We ran LAK on NiAs-type AlAs in P63/mmc and found that its cell volume V (4 atoms) is 73.28 Å³. We ran PBEsol on ZnHg$_{3}$S$_{2}$Te$_{2}$ in R3m and found that its cell volume V (hexagonal axes, 24 atoms) is 675.7 Å³ and its volume per atom is 28.16 Å³. We ran r2SCAN0 on Y$_{8}$MnSc$_{7}$O$_{24}$ in P$\bar{1}$ and found that its cell volume V is 479.6 Å³, its number of formula units Z is 1 and its volume per atom is 11.99 Å³. We ran PBEsol on Sn7Ge4Si in P3m1 and found that its cell volume V is 353.1 Å³ and its number of atoms in the cell is 12.